Compound, Space group, Theory, Result
double perovskite Sr2HoRuO6, -, DFT (PBE), conventional cell volume (Z = 2) 277.6 Å³
SiB4O8, "P4_322, No. 95", DFT (r2SCAN), conventional cell volume 823.7 Å³; number of formula units Z 4
SnGe3S2Se6, Pm, r²SCAN+D3(BJ), conventional cell volume 276.6 Å³; number of atoms in the cell 12; volume per atom 23.05 Å³
PbGeS3, "Cc, No. 9", r²SCAN+rVV10, conventional cell volume 519.8 Å³; number of formula units Z 4
EuNi2Sb2, "I4/mmm, No. 139", r²SCAN+rVV10, conventional cell volume (10 atoms) 201.9 Å³; volume per atom 20.19 Å³
rock-salt CdTe, Fm-3m, DFT (r2SCAN), conventional cell volume 225.5 Å³; number of formula units Z 4
platinum, -, DFT (r2SCAN), conventional cell volume (4 atoms) 61.35 Å³; volume per atom 15.34 Å³
corundum-type titanium(III) oxide, "R-3c, No. 167", DFT (PBEsol), conventional cell volume (hexagonal axes) 306.1 Å³; number of atoms in the cell 30
ordered HgTe0.75Se0.25, "P-43m, No. 215", revTPSS, conventional cell volume 273.4 Å³; number of atoms in the cell 8
RhAs3, Im-3, DFT (PBE), conventional cell volume (32 atoms) 628.2 Å³; volume per atom 19.63 Å³
Rb2P2MnS6, "P2_1/c, No. 14", hybrid DFT (HSE06), conventional cell volume (Z = 2) 600.0 Å³
calcite-type iron borate, "R-3c, No. 167", DFT (PBEsol), "conventional cell volume (hexagonal axes, 30 atoms) 264.3 Å³"
BaTl4Sb2, "C2/m, No. 12", DFT (PBEsol), conventional cell volume (14 atoms) 445.2 Å³
bct Sn, I4/mmm, DFT (PBEsol), conventional cell volume 52.42 Å³; number of atoms in the cell 2
Y2PdN2, I4/mmm, DFT (r2SCAN), conventional cell volume 150.8 Å³; number of atoms in the cell 10; volume per atom 15.08 Å³
Nb2VSe8S, P21/m, r²SCAN+rVV10, conventional cell volume (24 atoms) 505.0 Å³; volume per atom 21.04 Å³